Computed values

| Compound | Space group | Case | Functional | Sommerfeld coefficient γ [mJ/(mol K²)] |
|---|---|---|---|---|
| tetragonal Mn3Ta2Hf | I4/mmm | I4/mmm order with 67% unlike pairs | PBEsol+DMFT | 18.576 |
| tetragonal Cu5Co4 | I4/mmm | on the lattice of Pd4Cu5 | PBEsol+DMFT | 189.54 |